DFT results

* Fe4CoGa (P4/mmm): r2SCAN + SOC spin magnetisation 2.00 T
* trigonal LaAlSi<sub>2</sub> (P-3m1, No. 164): DFT-r2SCAN resistivity times mean free path along worst axis 138 ×10⁻¹⁶ Ω m²
* monoclinic Na<sub>2</sub>CeNp<sub>2</sub>S<sub>6</sub> (C2/m, No. 12): r2SCAN+rVV10 energy above hull 56 meV/atom, cohesive energy 5.09 eV/atom, density 5.07 g/cm³, formation energy with spin-orbit coupling -1.893 eV/atom
* B-tantalum pentoxide, Sb<sub>Ta</sub> center: r2SCAN with HSE06 band edges zero phonon line (hole capture at charge -2) 3.42 eV, relaxation energy (hole capture at charge -2) 1.01 eV, mean phonon energy (hole capture at charge -2) 72 meV, lower bound on the Huang Rhys factor (hole capture at charge -2) 13.9, classical barrier to nonradiative capture (hole capture at charge -2) 1.45 eV, emission peak if radiative (hole capture at charge -2) 2.41 eV
* 2H delafossite copper indium oxide, In<sub>Cu</sub> center: r2SCAN with HSE06 band edges (remark: further charges may be stable) zero phonon line (electron capture at charge +2) 1.12 eV, relaxation energy (electron capture at charge +2) 0.26 eV, mean phonon energy (electron capture at charge +2) 63 meV, emission peak if radiative (electron capture at charge +2) 0.86 eV
* rhombohedral Tl<sub>4</sub>Ce<sub>3</sub>NpS<sub>8</sub> (R-3m, No. 166): r2SCAN+rVV10 energy above hull 1 meV/atom, cohesive energy 4.88 eV/atom, density 6.45 g/cm³, formation energy with spin-orbit coupling -1.578 eV/atom
* rhombohedral ordered Hf<sub>1.5</sub>Zr<sub>0.5</sub>C (R-3m, No. 166): DFT-r2SCAN volume 16.6 Å³ per atom
* rhombohedral Cs<sub>2</sub>Ba<sub>4</sub>Ag<sub>20</sub>Au<sub>3</sub> (R3m, No. 160): r2SCAN+rVV10 net magnetic moment 0.00 μB per atom
* PdAuAg4 (C2/m), (010) surface, 8.1 Å film: DFT-PBEsol surface energy 1.26 J/m²
* cubic Ca<sub>6</sub>ZrS<sub>8</sub> (Fm-3m, No. 225): DFT-r2SCAN field gradient Vzz (Ca) 0.75 ×10²¹ V/m², field gradient's asymmetry (Ca) 0.31, quadrupole coupling size (Ca) 0.736 MHz, highest NQR line (Ca) 0.156 MHz, field gradient Vzz (Zr) 0.00 ×10²¹ V/m²
* Mn4FeGe3 (P-31m): DFT-r2SCAN field gradient Vzz (Fe) -3.37 ×10²¹ V/m², field gradient's asymmetry (Fe) 0.00, field gradient Vzz (Ge) 8.18 ×10²¹ V/m², field gradient's asymmetry (Ge) 0.40, quadrupole coupling size (Ge) 38.8 MHz, highest NQR line (Ge) 6.38 MHz
* trigonal Cu<sub>6</sub>I<sub>5</sub>Br (P3m1, No. 156): r2SCAN+rVV10 net magnetic moment 0.00 μB per atom
* amorphous B76Si19H5 at 1.987 g/cm³: r2SCAN+rVV10 (remark: a learned potential made the glass) Young's modulus 158.324 GPa, mean coordination 5.458, mean bond length 1.888 Å, formation energy 0.282 eV/atom, pressure -4.783 GPa
* hexagonal PdNiGe(10-10) surface (P-62m, No. 189), film 16.1 angstroms in thickness: DFT-HSE06 calculated band gap 0.00 eV
* Mg3Zn3S2Te2Se2 (Cm): DFT-HSE06 calculated band gap 1.97 eV
* orthorhombic Er<sub>6</sub>CoTe<sub>2</sub>(031) surface (Amm2, No. 38), Er termination above 2 Er and, on the other side, 2 Er termination above 2 Te: r2SCAN+rVV10 mean surface energy 1.03 J/m², mean tensile surface stress averaged over directions 0.8 N/m
* monoclinic SrAgScS<sub>3</sub> (P2<sub>1</sub>/m, No. 11): HSE06 + SOC undoped Seebeck coefficient (second, 900 K) -781 μV/K, undoped Seebeck coefficient (third, 900 K) -404 μV/K
* ScAl7N8 (Cm), at 300 K: DFT-r2SCAN lattice thermal conductivity (a) 98 W/(m K), lattice thermal conductivity (b) 100 W/(m K), lattice thermal conductivity (c) 100 W/(m K)
* orthorhombic GaAl<sub>2</sub> (Fddd, No. 70): DFT-r2SCAN interband ε2 (0.5 eV) 170, interband ε2 (0.75 eV) 110, interband ε2 (1 eV) 65, interband ε2 (1.25 eV) 69, interband ε2 (1.5 eV) 49, interband ε2 (2 eV) 22
* rhombohedral ordered Cd<sub>0.5</sub>Zn<sub>0.5</sub>Se (R3m, No. 160): r2SCAN+rVV10 mean on site force constant (Cd) 103 N/m, mean on site force constant (Zn) 86 N/m, mean on site force constant (Se) 129 N/m
* Sc6C2Sb3 (I4/mmm): DFT-r2SCAN interband ε2 (3 eV) 15, interband ε2 (5 eV) 9.2
* rhombohedral Ca<sub>2</sub>Pt<sub>3</sub>O<sub>8</sub> (R-3m, No. 166): DFT-r2SCAN shear modulus 47 GPa, Young's modulus 126 GPa
* monoclinic BiWO<sub>4</sub>F (C2/m, No. 12): DFT-r2SCAN mean on site force constant (Bi) 187 N/m, mean on site force constant (W) 1071 N/m, mean on site force constant (O) 263 N/m, mean on site force constant (F) 81 N/m
* hexagonal Ca<sub>3</sub>PdGa<sub>3</sub>Si<sub>2</sub> (P-62m, No. 189): DFT-r2SCAN colour CIELAB (L*) 80, colour CIELAB (a*) -4, colour CIELAB (b*) 3, colour CIELAB (C*) 5